Simulation summary

We ran r2SCAN+U on ZnWF6 (#148) and found that its vibrational Helmholtz energy A_vib at 50 K is 48 meV per atom, its vibrational Helmholtz energy A_vib at 100 K is 45 meV per atom, its vibrational Helmholtz energy A_vib at 200 K is 30 meV per atom, its vibrational Helmholtz energy A_vib at 298 K is 7 meV per atom, its vibrational Helmholtz energy A_vib at 600 K is -105 meV per atom and its vibrational Helmholtz energy A_vib at 1000 K is -311 meV per atom. We ran r²SCAN on huntite (CaMg3(CO3)4) and found that its vibrational Helmholtz energy A_vib at 50 K is 108 meV per atom, its vibrational Helmholtz energy A_vib at 100 K is 108 meV per atom, its vibrational Helmholtz energy A_vib at 200 K is 101 meV per atom, its vibrational Helmholtz energy A_vib at 298 K is 89 meV per atom, its vibrational Helmholtz energy A_vib at 600 K is 22 meV per atom and its vibrational Helmholtz energy A_vib at 1000 K is -115 meV per atom.